Calculated properties

Crystal & Symmetry & Theory & Result \\
\hline
BiAsSe & Pnma & SevenNet-0 (machine-learned potential) & cell volume (12 atoms) 321.6 Å³; volume per atom 26.80 Å³ \\
wurtzite-stannite Cu2CdGeS4 & Pmn2_1 & PBEsol & cell volume (16 atoms) 311.4 Å³; volume per atom 19.46 Å³ \\